Computed values

BaHf4N6 (Cmcm) by DFT (r2SCAN) → unit cell volume 596.2 Å³, number of atoms in the cell 44
In3WO6 (P2/m) by DFT (r2SCAN) → unit cell volume 1289 Å³, number of atoms in the cell 80, volume per atom 16.11 Å³
SbNbO4 (Cmc21) by DFT (r2SCAN) → unit cell volume 334.5 Å³, number of atoms in the cell 24
Rb2Sn2O3 (R-3m) by DFT (PBEsol) → unit cell volume (hexagonal axes, Z = 3) 486.4 Å³, volume per atom 23.16 Å³
Ti3Si5Ge (C2) by CHGNet 0.3.0 (machine-learned potential) → unit cell volume (Z = 2) 261.6 Å³
Rb2CuMgCl5 (Cmc2_1) by r2SCAN+rVV10 → unit cell volume 936.7 Å³, number of atoms in the cell 36
TiZrCN (R3m) by DFT (PBEsol) → unit cell volume (hexagonal axes, 12 atoms) 131.4 Å³, volume per atom 10.95 Å³
rock-salt niobium monocarbide by vdW-DF-cx → unit cell volume 90.11 Å³, number of formula units Z 4
face-centered cubic gold by DFT (r2SCAN) → unit cell volume (4 atoms) 71.19 Å³
Mg12Sb3AsN4 (P4/mmm) by r2SCAN+rVV10 → unit cell volume (20 atoms) 318.0 Å³, volume per atom 15.90 Å³
RhAg2Au6 (Immm) by PET-OMat-S (machine-learned potential) → unit cell volume (18 atoms) 313.7 Å³, volume per atom 17.43 Å³
HgMg3S3Te (P3m1) by DFT (PBEsol) → unit cell volume (8 atoms) 205.5 Å³, volume per atom 25.69 Å³
AgGa2AsSe2 (I-4m2) by r2SCAN+rVV10 → unit cell volume 286.9 Å³, number of atoms in the cell 12
AuVO4 (C2/c) by hybrid DFT (HSE06) → unit cell volume (Z = 4) 427.7 Å³
rock-salt sodium iodide by DFT (PBEsol) → unit cell volume 261.2 Å³, number of formula units Z 4
FePdPt2O6 (Cmmm) by r2SCAN+U → unit cell volume (Z = 2) 224.4 Å³, volume per atom 11.22 Å³
Tl2TiO3 (Pnma) by r2SCAN+rVV10 → unit cell volume (Z = 4) 446.9 Å³, volume per atom 18.62 Å³
cesium ozonide (P2_1) by DFT (r2SCAN) → unit cell volume (Z = 2) 157.8 Å³
HfZr2Cu (P4/mmm) by PET-OMat-S (machine-learned potential) → unit cell volume 80.10 Å³, number of atoms in the cell 4, volume per atom 20.03 Å³
YMgCo2 (P2/m) by DFT (r2SCAN) → unit cell volume 146.8 Å³, number of formula units Z 2
RbSrBr3 (Cmcm) by optB86b-vdW → unit cell volume (20 atoms) 723.4 Å³
Cu2F3 (Imm2) by DFT (r2SCAN) → unit cell volume 123.5 Å³, number of atoms in the cell 10
MgAl2CGe (P3m1) by DFT (r2SCAN) → unit cell volume 76.57 Å³, number of atoms in the cell 5
PtIr5Al6 (Cmmm) by PET-OMat-S (machine-learned potential) → unit cell volume 333.9 Å³, number of atoms in the cell 24